| formula | space group | functional | remark | result |
|---|---|---|---|---|
| MgBa2S2Br2 | #139 | SevenNet-0 (machine-learned potential) | - | cell volume V 429.0 Å³; number of formula units Z 2 |
| PdPt7 | #225 | hybrid DFT (HSE06) | - | volume of the unit cell 482.0 Å³; number of formula units Z 4 |
| TiHoGe | #129 | DFT (r2SCAN) | doubtful | unit cell volume (Z = 2) 124.7 Å³ |
| HoTe3 | #63 | vdW-DF3-opt2 | - | volume of the unit cell 470.4 Å³; number of atoms in the cell 16 |
| ZnGePAs | #160 | DFT (r2SCAN) | - | volume of the unit cell (hexagonal axes, 12 atoms) 256.7 Å³; volume per atom 21.39 Å³ |
| ZnCdSeTe | #156 | MACE-MPA-0+D3(BJ) (machine-learned potential) | - | unit cell volume (4 atoms) 114.5 Å³ |
| Ni3PtSiGe | #187 | DFT-PBEsol | - | cell volume 73.51 Å³; number of formula units Z 1; volume per atom 12.25 Å³ |
| InScN2 | P-3m1 | DFT (LDA) | - | unit cell volume 109.2 Å³; number of formula units Z 2 |
| Bi4AgNa3 | #123 | r²SCAN+rVV10 | - | unit cell volume 215.5 Å³; number of formula units Z 1 |
| Fe2Ca3O6 | #139 | DFT (LDA) | - | unit cell volume (Z = 2) 243.1 Å³; volume per atom 11.05 Å³ |
| Al5InN5As | #156 | rVV10 | - | unit-cell volume (Z = 1) 159.2 Å³ |
| Ti2PtCu | P4/mmm | DFT (r2SCAN) | - | unit cell volume (4 atoms) 59.16 Å³ |
| Sr4La2Sb3O2 | I4/mmm | r²SCAN+rVV10 | - | cell volume 638.9 Å³; number of atoms in the cell 22; volume per atom 29.04 Å³ |
| NiZrTi | #107 | DFT (LDA) | - | volume of the conventional unit cell 92.64 Å³; number of formula units Z 2 |
| ZnK4Sb2 | #166 | DFT (r2SCAN) | - | volume of the unit cell (hexagonal axes, 21 atoms) 899.0 Å³; volume per atom 42.81 Å³ |
| HfKO3 | #12 | DFT (r2SCAN) | - | unit cell volume (Z = 4) 283.5 Å³ |
| AgLiSe | #216 | SCAN0 | - | cell volume (12 atoms) 231.3 Å³ |
| FeVF4 | Cmmm | r²SCAN+U | - | cell volume 148.1 Å³; number of formula units Z 2; volume per atom 12.34 Å³ |
| RuW2 | #65 | DFT-PBEsol | - | unit cell volume 180.8 Å³; number of formula units Z 4 |
| IrFeLaAsP | #21 | hybrid DFT (HSE06) | - | unit cell volume (Z = 4) 349.4 Å³ |
| NbCrBa2SO5 | #107 | hybrid DFT (HSE06) | not the ground state | volume of the unit cell (Z = 2) 293.7 Å³ |
| Zr5Pt2N4 | #164 | DFT (r2SCAN) | - | unit cell volume 152.8 Å³; number of atoms in the cell 11; volume per atom 13.89 Å³ |
| KO3Br | R3m | r²SCAN+D3(BJ)-ATM | - | cell volume V (hexagonal axes, Z = 3) 248.0 Å³ |
| BiAuRb2 | #63 | DFT (r2SCAN) | - | cell volume (Z = 4) 636.5 Å³ |